Compound  Symmetry  Theory  Remark  Result
zinc-blende mercury selenide  F-43m  r²SCAN+rVV10  may be too low, without LO-TO splitting  phonon cutoff frequency 181 cm^-1
monoclinic AlCuTeSe  Cc  DFT-r2SCAN  -  phonon cutoff frequency 363 cm^-1; highest zone-center longitudinal optical phonon frequency 363 cm^-1; average phonon frequency ⟨ω⟩ 171 cm^-1; Debye temperature from the mean lattice vibrational frequency 328 K; largest gap in the phonon spectrum 106 cm^-1; zero-point energy (ZPE) 31.8 meV/atom
hexagonal PdIrMg₄Si₂  P-6m2  DFT-r2SCAN  -  phonon cutoff frequency 394 cm^-1; average phonon frequency ⟨ω⟩ 225 cm^-1; Debye temperature from the mean lattice vibrational frequency 431 K; largest gap in the phonon spectrum 0 cm^-1; zero-point energy (ZPE) 41.8 meV/atom; specific heat at constant volume at 298 K 0.396 J/(g K)
cubic AuBa₂Sb  Fm-3m  r²SCAN+rVV10  -  phonon cutoff frequency 130 cm^-1; highest zone-center longitudinal optical phonon frequency 130 cm^-1; average phonon frequency ⟨ω⟩ 69 cm^-1; Debye temperature from the mean lattice vibrational frequency 131 K; largest gap in the phonon spectrum 0 cm^-1; zero-point energy (ZPE) 12.7 meV/atom